DFT results

formula; symmetry; method; remark; signed birefringence (n_ε − n_ω)
tetragonal I3Li2Tl; P-4m2; PBEsol; doubtful: two programs disagree under PBEsol; -0.094